First-principles data

PtSnSe [P2$_1$3] (element: Sn) was studied in r²SCAN+rVV10, calibrated, where its isomer shift of ¹¹⁹Sn equals 1.97 mm/s.